Simulation summary

Q: What does PBEsol, at the excited state's structure give for tetragonal calcium silicon nitride (CaSiN$_{2}$) (#122)?
A: The depth of the Ce³⁺ 5d level below the conduction band minimum is 1.51 eV.

Q: What does PBEsol, at the excited state's structure give for tetragonal LuYO$_{2}$I$_{2}$ (#99)?
A: The depth of the Ce³⁺ 5d level below the conduction band minimum is 0.52 eV.